PBEsol+DMFT gives Ru substituting for Co (site 3 of 4) in Ir3Co4 [R3m] (25% Ru) a maximum PM-phase persistent d-shell moment of 0.717 μB and a largest equal-time local magnetic moment of any d shell of 1.631 μB.

PBEsol+DMFT gives tetragonal Co₄Fe₄MnNi [P4mm, no. 99] a maximum PM-phase persistent d-shell moment of 1.749 μB and a largest equal-time local magnetic moment of any d shell of 2.376 μB.

PBEsol+DMFT gives tetragonal ordered NiS₀.₅Se₀.₅ [P4̄m2, no. 115] (in the Pt₂SSe lattice) a maximum PM-phase persistent d-shell moment of 0.668 μB, a largest equal-time local magnetic moment of any d shell of 1.111 μB and an effective mass enhancement of 3.312.

PBEsol+DMFT predicts that a Ti atom occupying a Sn lattice site (Ti_{Sn}) in ilmenite-type calcium stannate (1-in-8 replacement) has a maximum PM-phase persistent d-shell moment of 0.013 μB and a largest equal-time local magnetic moment of any d shell of 1.146 μB.

PBEsol+DMFT predicts that tetragonal Co₃NiPd₂Pt₂ [I4̄m2, no. 119] (-1.5% equibiaxial strain in (100)) has a maximum PM-phase persistent d-shell moment of 1.752 μB and a largest equal-time local magnetic moment of any d shell of 1.956 μB.

PBEsol+DMFT predicts that cubic Co₂HfSn [Pm3̄m, no. 221] has a maximum PM-phase persistent d-shell moment of 0.397 μB, a largest equal-time local magnetic moment of any d shell of 1.418 μB and an effective mass enhancement of 1.643.

PBEsol+DMFT predicts that rhombohedral Cr₂Ta₅ [R3̄m, no. 166] (-1.5% equibiaxial strain in (0001)) has a maximum PM-phase persistent d-shell moment of 0.308 μB, a largest equal-time local magnetic moment of any d shell of 1.914 μB and an effective mass enhancement of 1.141.

PBEsol+DMFT gives monoclinic Cr₂MnNbO₈ [Cm, no. 8] a maximum PM-phase persistent d-shell moment of 2.922 μB and a largest equal-time local magnetic moment of any d shell of 3.107 μB.

PBEsol+DMFT gives trigonal CrSe₈Te₃ [P3̄m1, no. 164] a maximum PM-phase persistent d-shell moment of 2.920 μB and a largest equal-time local magnetic moment of any d shell of 3.229 μB.

PBEsol+DMFT predicts that orthorhombic NiPd₃ [Cmmm, no. 65] has a maximum PM-phase persistent d-shell moment of 0.853 μB and a largest equal-time local magnetic moment of any d shell of 1.048 μB.

PBEsol+DMFT predicts that Y4PdAu2Zn [R-3m] (+1% uniaxial strain along [11-20]) has a maximum PM-phase persistent d-shell moment of 0.000 μB, a largest equal-time local magnetic moment of any d shell of 0.729 μB and an effective mass enhancement of 1.001.

PBEsol+DMFT gives HfCo7 [P-6m2] a maximum PM-phase persistent d-shell moment of 0.607 μB, a largest equal-time local magnetic moment of any d shell of 1.598 μB and an effective mass enhancement of 1.805.

PBEsol+DMFT predicts that MnNi12Ag3 [P4/mmm] has a maximum PM-phase persistent d-shell moment of 3.341 μB and a largest equal-time local magnetic moment of any d shell of 3.541 μB.

PBEsol+DMFT predicts that a (100) slab of orthorhombic NaNiO₂ (sodium nickel oxide) [Pmmn, no. 59] (t_film = 11.2 Å) has a maximum PM-phase persistent d-shell moment of 1.860 μB and a largest equal-time local magnetic moment of any d shell of 1.901 μB.

PBEsol+DMFT predicts that Mg substituting for Cu (site 1 of 2) in BaCu3O4 [Cmmm] (1 in 12) has a maximum PM-phase persistent d-shell moment of 0.590 μB and a largest equal-time local magnetic moment of any d shell of 0.914 μB.

PBEsol+DMFT gives a neutral Ru vacancy in LiSc2RuO6 [P21/c] (40-atom cell) (remark: not the ground state) a maximum PM-phase persistent d-shell moment of 1.634 μB and a largest equal-time local magnetic moment of any d shell of 2.181 μB.